crystal; symmetry; theory; remark; result
LaZnGa2; P4/mmm; HSE06; -; unit cell volume (Z = 1) 88.41 Å³
RaAuTeF; P4/nmm, No. 129; PET-MAD-S 1.6 (machine-learned potential); doubtful: it relaxed to a cell whose proportions differ from the given one's by over 8%; "unit cell volume (8 atoms) 210.1 Å³; volume per atom 26.27 Å³"
Al6N4PAs; P3m1, No. 156; r²SCAN+D4; -; unit cell volume (12 atoms) 160.9 Å³
YVCo3; Pmmn, No. 59; r2SCAN; -; unit cell volume (Z = 6) 459.6 Å³
La4ZrN5; I4/m, No. 87; PET-OMAD-S (machine-learned potential); -; "unit cell volume 335.0 Å³; number of formula units Z 2; volume per atom 16.75 Å³"
Pt7Au2; P-31m, No. 162; EAM (force field); -; "unit cell volume 145.6 Å³; number of formula units Z 1; volume per atom 16.18 Å³"
SrAgAuSnSe4; C2, No. 5; PBEsol; -; "unit cell volume 423.9 Å³; number of atoms in the cell 16"
Pd4AuAgSn4; Pm; optB88-vdW; -; "unit cell volume 205.0 Å³; number of formula units Z 1"
LaIr3B2; P6/mmm, No. 191; PET-OMat-S (machine-learned potential); -; "unit cell volume 84.42 Å³; number of atoms in the cell 6"
AgIn2SbSe2; I-4m2, No. 119; PBEsol; -; "unit cell volume (Z = 2) 356.8 Å³; volume per atom 29.73 Å³"
W2CoB2; Immm, No. 71; r2SCAN; -; unit cell volume (Z = 2) 101.6 Å³
Sn2SBr2; P-3m1, No. 164; r²SCAN+rVV10; -; "unit cell volume 148.7 Å³; number of formula units Z 1"
Nb6C5N; P-31m; PBEsol; -; "unit cell volume 130.1 Å³; number of atoms in the cell 12"
calcium hexafluorotitanate; C2/m, No. 12; SevenNet-l3i5 (machine-learned potential); -; unit cell volume (16 atoms) 289.2 Å³
FeIr3Al2; P-3m1, No. 164; MACE-MPA-0 (machine-learned potential); -; unit cell volume (Z = 1) 82.91 Å³
rock-salt gallium(III) arsenide; Fm-3m, No. 225; PBE; -; unit cell volume (8 atoms) 160.9 Å³
MnTaOF5·4H2O; P21, No. 4; r²SCAN+U+rVV10; -; "unit cell volume 398.0 Å³; number of atoms in the cell 40"
Ga2Al4S9; Cmc21, No. 36; r2SCAN; -; "unit cell volume 1216 Å³; number of atoms in the cell 60"
BaRu2AsP; I4mm; SOGGA; -; "unit cell volume 196.6 Å³; number of atoms in the cell 10"
V3Rh5; Amm2, No. 38; PBEsol; -; unit cell volume (Z = 2) 211.3 Å³
GeScSbSe2Te2; F222, No. 22; PET-OMat-S (machine-learned potential); -; "unit cell volume 800.7 Å³; number of atoms in the cell 28; volume per atom 28.60 Å³"
Zr4CO; P2/m, No. 10; BLYP; -; unit cell volume (6 atoms) 103.7 Å³
Sr2CuGaO3S; P4/nmm, No. 129; r2SCAN; -; "unit cell volume 234.4 Å³; number of atoms in the cell 16"
AlIn3PAs3; Pm; PBE; -; "unit cell volume 215.8 Å³; number of formula units Z 1"
Cu3HfTe4; P21/m, No. 11; rev-vdW-DF2; -; "unit cell volume 392.3 Å³; number of atoms in the cell 16"
Ra3BiMnF5; P4/nmm, No. 129; r²SCAN+U; -; "unit cell volume 482.4 Å³; number of atoms in the cell 20"
palladium chloride; C2/c, No. 15; r²SCAN+rVV10; -; "unit cell volume (Z = 4) 275.5 Å³; volume per atom 22.96 Å³"
Hg3ZnSe4; I-42m, No. 121; HSE06; -; "unit cell volume (16 atoms) 443.8 Å³; volume per atom 27.74 Å³"
Zr2N; P42/mnm; PET-MAD-S 1.6 (machine-learned potential); -; "unit cell volume (Z = 2) 96.91 Å³; volume per atom 16.15 Å³"
Ga4As3Sb; Pmm2, No. 25; PET-MAD-S 1.6 (machine-learned potential); -; "unit cell volume 194.0 Å³; number of atoms in the cell 8"
MgTi2O2(AsO4)2; P21/c; r²SCAN+rVV10; -; "unit cell volume 369.3 Å³; number of formula units Z 2; volume per atom 12.31 Å³"
Sr2RuTlO6; Fm-3m, No. 225; HSE12s; not the ground state; "unit cell volume (Z = 4) 538.3 Å³; volume per atom 13.46 Å³"